Calculated properties

- β-trisilicon tetranitride (P63/m), O-O pair (O_N–O_N): HSE06 hybrid DFT (remark: shallow levels aren't counted) highest stable charge 2 e
- polar orthorhombic hafnium dioxide (Pca21), Si-Ti pair (Si_Hf–Ti_Hf): HSE06 hybrid DFT (remark: the host may rearrange around Si_Hf–Ti_Hf(+2); shallow levels aren't counted) highest stable charge 2 e